[GGA-PBEsol] AgPt5 [P4/mmm], on the lattice of AgAl5: resistivity times mean free path, ρλ (along c) = 15.51 10⁻¹⁶ Ω m²
[r²SCAN] Ba2Zn2SnAs [P-6m2]: resistivity times mean free path, ρλ (along c) = 102.3 10⁻¹⁶ Ω m²
[GGA-PBEsol] TiPS [P4/nmm, no. 129]: resistivity times mean free path, ρλ (along c) = 32.74 10⁻¹⁶ Ω m²